## Ba3Ti2SnO9 in Amm2
SevenNet-l3i5 (machine-learned potential) results
unit-cell volume: 410.2 Å³
number of atoms in the cell: 30

## PbHgSe2 in P-6m2
PET-OMat-S+D3(BJ) (machine-learned potential) results
unit-cell volume (8 atoms): 270.8 Å³

## NaLiTe in Pnma
r²SCAN+rVV10 results
unit-cell volume (Z = 4): 289.2 Å³

## Fe2SiO4 spinel
PBE+U results
unit-cell volume: 580.7 Å³
number of formula units Z: 8

## BaVPO6 in P312, #149
MS1 results
unit-cell volume: 117.3 Å³
number of atoms in the cell: 9

## CsSnBr3 in P4/mbm
r2SCAN results
unit-cell volume (10 atoms): 392.6 Å³

## antiperovskite La3InN
r²SCAN+rVV10 results
unit-cell volume (5 atoms): 134.0 Å³

## NiCu5 in P4/mmm, #123
RPBE results
unit-cell volume (6 atoms): 73.01 Å³

## Y4NiZn in F-43m
r2SCAN results
unit-cell volume (96 atoms): 2370 Å³
volume per atom: 24.69 Å³

## Fe in I4/mmm, #139
MACE-MPA-0 (machine-learned potential) results
remark: doubtful
unit-cell volume: 20.59 Å³
number of atoms in the cell: 2

## Mg2La3Ag in P4/mmm
PBEsol results
unit-cell volume (Z = 1): 171.6 Å³
volume per atom: 28.60 Å³

## SrPdGa2Si in C2
PBEsol results
unit-cell volume: 189.1 Å³
number of formula units Z: 2

## pyrochlore Hg2Mn2SF6
r²SCAN+U results
unit-cell volume (88 atoms): 1336 Å³

## YScGe2 in Pm, #6
PBEsol results
unit-cell volume: 81.55 Å³
number of formula units Z: 1

## Au3Cd in I4/mmm, #139
r2SCAN results
unit-cell volume (16 atoms): 288.6 Å³

## MgNi2Ga in Fm-3m, #225
LAK results
unit-cell volume (Z = 4): 208.0 Å³
volume per atom: 13.00 Å³

## Na2SnBrCl3 in Imm2
r²SCAN+rVV10 results
unit-cell volume: 378.4 Å³
number of atoms in the cell: 14

## TeSe in P3121, #152
r²SCAN+rVV10 results
unit-cell volume: 181.7 Å³
number of atoms in the cell: 6

## NiLi in Pm-3m, #221
PBEsol results
unit-cell volume (Z = 1): 21.29 Å³

## RbCu4S3 in P4/mmm, #123
PBE+D3 results
unit-cell volume (Z = 1): 143.5 Å³

## ScBi2O4Br in P4/mmm, #123
rMS-RPBEl results
unit-cell volume: 136.1 Å³
number of atoms in the cell: 8

## Mn2Ir4InAl in P4/mmm, #123
rVV10 results
unit-cell volume: 120.4 Å³
number of formula units Z: 1

## Hf5Ga3 in I4/mcm, #140
r2SCAN results
unit-cell volume: 622.7 Å³
number of atoms in the cell: 32

## SrSc2S2Se2 in Cccm, #66
PET-OMAD-S (machine-learned potential) results
unit-cell volume (28 atoms): 739.9 Å³
volume per atom: 26.43 Å³

## Na2Fe(CO3)(SO4) in P21/m, #11
r²SCAN+U results
unit-cell volume (Z = 2): 310.6 Å³

## Cs2SeSO5 in P1, #1
TM results
unit-cell volume (9 atoms): 208.4 Å³

## BaAg2SnS4 in I222, #23
HSE06 results
unit-cell volume: 410.1 Å³
number of formula units Z: 2

## BaPdPtGa5 in Imm2, #44
r2SCAN results
unit-cell volume (Z = 2): 317.1 Å³

## Ca8Bi3SbO2 in Amm2, #38
PBE results
unit-cell volume (28 atoms): 750.3 Å³

## HfZr3C2N2 in Cm, #8
PET-OMAD-S (machine-learned potential) results
unit-cell volume: 194.2 Å³
number of formula units Z: 2

## SrScPt2 in R-3m, #166
r2SCAN results
unit-cell volume (hexagonal axes, 12 atoms): 284.6 Å³
volume per atom: 23.72 Å³

## NiAs-type NiBi
revPBE results
unit-cell volume (Z = 2): 81.08 Å³